compound  symmetry  theory  result  measured
Si<sub>2</sub>S<sub>3</sub>O  C2, monoclinic  r2SCAN  mean linear expansion coefficient α at 300 K 8.473 ×10⁻⁶ K⁻¹; heat-capacity-weighted average of the mode Grüneisen parameters at 300 K 0.505; C<sub>p</sub> at 300 K 114.12 J/(mol K); entropy at 298.15 K 122.94 J/(mol K)  -
CaNi<sub>3</sub>Ge<sub>2</sub>  P6<sub>3</sub>/mmc, hexagonal  r2SCAN  energy above the ground-state hull 0.0 meV atom⁻¹; cohesion energy 4.44 eV atom⁻¹; DOS at E<sub>F</sub> 0.45 per eV per atom; γ<sub>bare</sub> 6.36 mJ/(mol K²); ρ 6.45 g/cc  -
Ba<sub>2</sub>AgSn<sub>7</sub>  P-4m2, tetragonal  r2SCAN  energy above the ground-state hull 101 meV atom⁻¹; cohesion energy 3.31 eV atom⁻¹; DOS at E<sub>F</sub> 0.37 per eV per atom; γ<sub>bare</sub> 8.8 mJ/(mol K²); ρ 6.42 g/cc; spin-orbit-corrected formation energy per atom -0.330 eV atom⁻¹  -
Ba<sub>3</sub>Lu<sub>2</sub>O<sub>7</sub>  I4/mmm, tetragonal  r2SCAN  energy above the ground-state hull 71 meV atom⁻¹; cohesion energy 5.89 eV atom⁻¹; DOS at E<sub>F</sub> 0.33 per eV per atom; γ<sub>bare</sub> 9.4 mJ/(mol K²); ρ 7.24 g/cc  -
Ca<sub>2</sub>Ni<sub>2</sub>Zn<sub>15</sub>  R-3m, rhombohedral  r2SCAN  energy above the ground-state hull 62 meV atom⁻¹; cohesion energy 2.07 eV atom⁻¹; DOS at E<sub>F</sub> 0.30 per eV per atom; γ<sub>bare</sub> 13.3 mJ/(mol K²); ρ 6.74 g/cc  -
Nb<sub>3</sub>PSe<sub>3</sub>  P6<sub>3</sub>/m, hexagonal  r2SCAN  energy above the ground-state hull 4 meV atom⁻¹; cohesion energy 5.38 eV atom⁻¹; DOS at E<sub>F</sub> 0.43 per eV per atom; γ<sub>bare</sub> 7.00 mJ/(mol K²); ρ 6.14 g/cc  -
Ca2Pt2Sn3  C2/m  r2SCAN  energy above the ground-state hull 104 meV atom⁻¹; cohesion energy 4.38 eV atom⁻¹; DOS at E<sub>F</sub> 0.40 per eV per atom; γ<sub>bare</sub> 6.65 mJ/(mol K²); ρ 8.51 g/cc; spin-orbit-corrected formation energy per atom -0.745 eV atom⁻¹  -
ScGeTe<sub>3</sub>  P2<sub>1</sub>/m, monoclinic  r2SCAN+rVV10  energy above the ground-state hull 100 meV atom⁻¹; cohesion energy 3.81 eV atom⁻¹; DOS at E<sub>F</sub> 0.48 per eV per atom; γ<sub>bare</sub> 5.65 mJ/(mol K²); ρ 5.69 g/cc; spin-orbit-corrected formation energy per atom -0.646 eV atom⁻¹  -
Mn<sub>2</sub>C  Pnnm, orthorhombic  PBEsol+DMFT  γ<sub>el</sub> 22.224 mJ/(mol K²)  -
BaPdGaSn  R3m  r2SCAN  energy above the ground-state hull 76 meV atom⁻¹; cohesion energy 3.73 eV atom⁻¹; DOS at E<sub>F</sub> 0.53 per eV per atom; γ<sub>bare</sub> 5.04 mJ/(mol K²); ρ 6.67 g/cc; spin-orbit-corrected formation energy per atom -0.674 eV atom⁻¹  -
Zr<sub>2</sub>TaC<sub>3</sub>  I4/mmm, tetragonal  r2SCAN  energy above the ground-state hull 30 meV atom⁻¹; cohesion energy 7.94 eV atom⁻¹; DOS at E<sub>F</sub> 0.21 per eV per atom; γ<sub>bare</sub> 3.06 mJ/(mol K²); ρ 8.96 g/cc; spin-orbit-corrected formation energy per atom -0.907 eV atom⁻¹  -
ordered LaZn<sub>2</sub>Ge<sub>0.5</sub>Si<sub>1.5</sub>  P-4m2, tetragonal  r2SCAN  energy above the ground-state hull 57 meV atom⁻¹; cohesion energy 3.62 eV atom⁻¹; DOS at E<sub>F</sub> 0.26 per eV per atom; γ<sub>bare</sub> 3.10 mJ/(mol K²); ρ 6.06 g/cc  -
NbSeS  P-6m2, hexagonal  r2SCAN+rVV10  energy above the ground-state hull 19 meV atom⁻¹; cohesion energy 5.29 eV atom⁻¹; DOS at E<sub>F</sub> 0.46 per eV per atom; γ<sub>bare</sub> 3.24 mJ/(mol K²); ρ 5.41 g/cc  -
CePuPt2As2  P-3m1  r2SCAN  energy above the ground-state hull 0.0 meV atom⁻¹; cohesion energy 5.36 eV atom⁻¹; DOS at E<sub>F</sub> 0.26 per eV per atom; γ<sub>bare</sub> 3.66 mJ/(mol K²); ρ 11.91 g/cc; spin-orbit-corrected formation energy per atom -1.266 eV atom⁻¹  -
La2CeN3  C2/c  r2SCAN  energy above the ground-state hull 4 meV atom⁻¹; cohesion energy 5.95 eV atom⁻¹; DOS at E<sub>F</sub> 0.57 per eV per atom; γ<sub>bare</sub> 8.10 mJ/(mol K²); ρ 7.15 g/cc  -
PdAsS  P2<sub>1</sub>3, cubic  r2SCAN  energy above the ground-state hull 0.0 meV atom⁻¹; cohesion energy 3.72 eV atom⁻¹; DOS at E<sub>F</sub> 0.48 per eV per atom; γ<sub>bare</sub> 3.39 mJ/(mol K²); ρ 6.59 g/cc  -
L11 PtCu  R-3m  PBEsol with spin–orbit coupling  electron–phonon coupling constant λ 0.15; relative contribution of the three lowest phonon branches to λ 64 %; superconducting critical temperature T<sub>c</sub> 0.00 K; superconducting critical temperature T<sub>c</sub> (anisotropic calculation) 0.00 K; γ (with electron-phonon mass enhancement) 2.2 mJ/(K² mol of formula units); density of states at the Fermi level for both spins 0.40 per eV per atom  PtCu (Fm-3m): Sommerfeld coefficient 1.65 mJ/(mol K²) (disordered)
YRhB<sub>4</sub>  Pbam, orthorhombic  r2SCAN  energy above the ground-state hull 7 meV atom⁻¹; cohesion energy 6.39 eV atom⁻¹; DOS at E<sub>F</sub> 0.22 per eV per atom; γ<sub>bare</sub> 3.06 mJ/(mol K²); ρ 6.38 g/cc  -
TiSnF6  P1  a learned potential, harmonic, at constant volume, on a structure that the potential relaxed and DFT didn't  constant-volume heat capacity C<sub>V</sub> at 298 K (MLIP, harmonic approximation) 166.4 J/(mol K)  -
FeNi<sub>2</sub>Ir<sub>3</sub>  C2/m, monoclinic  r2SCAN  energy above the ground-state hull 39 meV atom⁻¹; cohesion energy 5.94 eV atom⁻¹; DOS at E<sub>F</sub> 0.93 per eV per atom; γ<sub>bare</sub> 13.08 mJ/(mol K²); ρ 16.11 g/cc; spin-orbit-corrected formation energy per atom -0.063 eV atom⁻¹  -
La<sub>3</sub>RhSi<sub>3</sub>  C2/m, monoclinic  r2SCAN  energy above the ground-state hull 47 meV atom⁻¹; cohesion energy 5.33 eV atom⁻¹; DOS at E<sub>F</sub> 0.45 per eV per atom; γ<sub>bare</sub> 7.42 mJ/(mol K²); ρ 6.04 g/cc  -
InAlO<sub>3</sub>  R3c, rhombohedral  PET-OMAD-S (machine-learned potential)  lowest q = 0 optical phonon frequency ν<sub>opt</sub> (minus sign if imaginary) 140.1 cm⁻¹; mean linear expansion coefficient α at 300 K 5.443 ×10⁻⁶ K⁻¹; heat-capacity-weighted average of the mode Grüneisen parameters at 300 K 0.912; C<sub>p</sub> at 300 K 92.50 J/(mol K); entropy at 298.15 K 81.50 J/(mol K)  -
RhNiCu2  Pmm2  PBEsol+DMFT  γ<sub>el</sub> 20.824 mJ/(mol K²)  -
Cs<sub>3</sub>U<sub>2</sub>NpSe<sub>9</sub>  P-3m1, trigonal  r2SCAN+rVV10  energy above the ground-state hull 29 meV atom⁻¹; cohesion energy 4.36 eV atom⁻¹; DOS at E<sub>F</sub> 0.33 per eV per atom; γ<sub>bare</sub> 11.7 mJ/(mol K²); ρ 6.15 g/cc  -
PbNbO<sub>3</sub>  Pm-3m, cubic  PBEsol+DMFT  γ<sub>el</sub> 5.730 mJ/(mol K²)  -
CaCu<sub>2</sub>AsP  P3m1, trigonal  PBEsol+DMFT  γ<sub>el</sub> 6.840 mJ/(mol K²)  -
Sc<sub>2</sub>AgAl<sub>3</sub>  P-6m2, hexagonal  r2SCAN  energy above the ground-state hull 40 meV atom⁻¹; cohesion energy 4.05 eV atom⁻¹; DOS at E<sub>F</sub> 0.59 per eV per atom; γ<sub>bare</sub> 8.28 mJ/(mol K²); ρ 4.18 g/cc  -
LaMg<sub>6</sub>Ga<sub>2</sub>  P4/mmm, tetragonal  PET-MAD, by thermodynamic integration  uMLIP-predicted melting point 957 K; ΔH<sub>fus</sub> (uMLIP) 113.4 kJ/mol; ΔV<sub>fus</sub>/V from a universal MLIP 3.3 %  -
YCuGe  P6<sub>3</sub>/mmc, hexagonal  r2SCAN  energy above the ground-state hull 0.0 meV atom⁻¹; cohesion energy 4.73 eV atom⁻¹; DOS at E<sub>F</sub> 0.31 per eV per atom; γ<sub>bare</sub> 2.19 mJ/(mol K²); ρ 6.51 g/cc  -
Hf<sub>6</sub>RhGa<sub>2</sub>  P-62m, hexagonal  PBEsol+DMFT  γ<sub>el</sub> 22.599 mJ/(mol K²)  -
MnPd<sub>3</sub>Cu<sub>2</sub>  Cmmm, orthorhombic  r2SCAN  energy above the ground-state hull 0.0 meV atom⁻¹; cohesion energy 4.18 eV atom⁻¹; DOS at E<sub>F</sub> 0.16 per eV per atom; γ<sub>bare</sub> 2.22 mJ/(mol K²); ρ 10.1 g/cc  -
BVO4  I41/amd  r2SCAN  lowest q = 0 optical phonon frequency ν<sub>opt</sub> (minus sign if imaginary) 148.7 cm⁻¹; mean linear expansion coefficient α at 300 K 3.987 ×10⁻⁶ K⁻¹; linear thermal expansion coefficient perpendicular to the c axis at 300 K 4.314 ×10⁻⁶ K⁻¹; linear thermal expansivity along c at 300 K 3.335 ×10⁻⁶ K⁻¹; heat-capacity-weighted average of the mode Grüneisen parameters at 300 K 1.073; C<sub>p</sub> at 300 K 88.26 J/(mol K)  -